DFT results

Within DFT-r2SCAN, the 151Eu Mössbauer resonance in LiEuMo<sub>2</sub>O<sub>8</sub> (space group P2/c) is found to have an isomeric shift of Eu referred to EuF<sub>3</sub> of 1.5 mm/s. Within r2SCAN+rVV10, the 151Eu Mössbauer resonance in C<sub>7</sub>H<sub>4</sub>EuO<sub>5</sub>P (space group Pna2<sub>1</sub>) is found to have an isomeric shift of Eu referred to EuF<sub>3</sub> of 1.1 mm/s.